{"compound": "Cr2CuAs2", "space_group": "P-6m2", "method": "r2SCAN+rVV10", "unit cell volume (Z = 1) [Å³]": 81.90}
{"compound": "TiV2C", "space_group": "Cmcm", "method": "GGA-PBEsol", "unit cell volume [Å³]": 179.2, "number of formula units Z": 4}
{"compound": "Hf3Rh2PdAl3", "space_group": "P-62m", "method": "PET-OMat-S (machine-learned potential)", "unit cell volume (9 atoms) [Å³]": 154.7, "volume per atom [Å³]": 17.19}
{"compound": "TbLuCF2", "space_group": "P3m1", "method": "GGA-PBEsol", "unit cell volume (5 atoms) [Å³]": 70.20}
{"compound": "TlGaSb2", "space_group": "P-4m2", "method": "GGA-PBEsol", "unit cell volume [Å³]": 129.7, "number of atoms in the cell": 4}
{"compound": "SrAg24Ni7F48", "space_group": "P-1", "method": "r2SCAN+U", "unit cell volume (80 atoms) [Å³]": 1094}
{"compound": "Sc3Ru2Co", "space_group": "P4/mmm", "method": "GGA-PBEsol", "unit cell volume (Z = 1) [Å³]": 92.63, "volume per atom [Å³]": 15.44}
{"compound": "LiBiPoI2", "space_group": "P63mc", "method": "optB86b-vdW", "unit cell volume (10 atoms) [Å³]": 365.6}
{"compound": "Sr4Mg8In3Ga3Al2N16", "space_group": "Pm", "method": "r2SCAN meta-GGA", "unit cell volume (36 atoms) [Å³]": 483.1, "volume per atom [Å³]": 13.42}
{"compound": "IrPtGeSi", "space_group": "Pm", "method": "PET-OMAD-S (machine-learned potential)", "unit cell volume (Z = 2) [Å³]": 120.9}
{"compound": "PbGeSi14", "space_group": "P-42m", "method": "PET-MAD-S 1.6 (machine-learned potential)", "unit cell volume [Å³]": 341.4, "number of formula units Z": 1}
{"compound": "half-Heusler TiPtGe", "space_group": "F-43m", "method": "LAK", "unit cell volume (12 atoms) [Å³]": 216.0, "volume per atom [Å³]": 18.00}
{"compound": "Mg2Si", "space_group": "Fm-3m", "method": "CHGNet 0.3.0 (machine-learned potential)", "unit cell volume (Z = 4) [Å³]": 257.5}
{"compound": "Ge3As6S", "space_group": "P21/c", "method": "r2SCAN+rVV10", "unit cell volume (Z = 4) [Å³]": 973.6, "volume per atom [Å³]": 24.34}
{"compound": "Rb2Sb2SSe3", "space_group": "P1", "method": "GGA-PBEsol", "unit cell volume [Å³]": 277.4, "number of atoms in the cell": 8}
{"compound": "Ta2CN", "space_group": "P63/mmc", "method": "r2SCAN meta-GGA", "unit cell volume [Å³]": 88.80, "number of formula units Z": 2}
{"compound": "Co5Cu2", "space_group": "C2/m", "method": "r2SCAN meta-GGA", "unit cell volume (14 atoms) [Å³]": 153.9}
{"compound": "monoclinic Cu2SiS3", "space_group": "Cc", "method": "r2SCAN meta-GGA", "unit cell volume (Z = 4) [Å³]": 418.1}
{"compound": "Mn2FeF6", "space_group": "C2/m", "method": "r2SCAN+U", "unit cell volume (Z = 2) [Å³]": 214.6}
{"compound": "zinc selenide", "space_group": "I4/m", "method": "HSE12", "unit cell volume [Å³]": 438.7, "number of atoms in the cell": 16, "volume per atom [Å³]": 27.42}
{"compound": "MoPd6Al", "space_group": "P4/mmm", "method": "PET-OMat-S (machine-learned potential)", "unit cell volume [Å³]": 120.0, "number of atoms in the cell": 8}
{"compound": "Sr3Al2O6", "space_group": "R-3m", "method": "r2SCAN meta-GGA", "unit cell volume (hexagonal axes, 99 atoms) [Å³]": 1521}
{"compound": "Mg3PtAl3Ge2", "space_group": "P-62m", "method": "r2SCAN-L", "unit cell volume (Z = 1) [Å³]": 156.7}
{"compound": "SnSiMn6Ge4", "space_group": "P6/mmm", "method": "GGA-PBEsol", "unit cell volume [Å³]": 178.9, "number of formula units Z": 1}